DFT results

Within HSE06 hybrid DFT, electrons in LiTbGe (space group P-62m) is found to have a maximum power factor divided by relaxation time at room temperature of 3.4 ×10¹⁰ W/(m K² s), a maximum power factor divided by relaxation time at 600 K of 10 ×10¹⁰ W/(m K² s) and a maximum power factor divided by relaxation time at 900 K of 15 ×10¹⁰ W/(m K² s). Holes in rubidium potassium palladium fluoride (RbK2PdF5) (space group No. 127) was studied in r²SCAN + SOC (remark: The holes are so heavy that they may hop rather than move in bands, which the calculation assumes), where its maximum power factor divided by relaxation time at room temperature equals 1.5 ×10¹⁰ W/(m K² s), its maximum power factor divided by relaxation time at 600 K equals 0.94 ×10¹⁰ W/(m K² s) and its maximum power factor divided by relaxation time at 900 K equals 0.77 ×10¹⁰ W/(m K² s).